DFT results

We ran HSE06 on RbMgAgTe2 (I-4m2) and found that its cell volume V is 325.6 Å³ and its number of formula units Z is 2. We ran PBEsol on TaMoN2 (tantalum molybdenum nitride) (No. 187) and found that its cell volume V (Z = 1) is 41.13 Å³.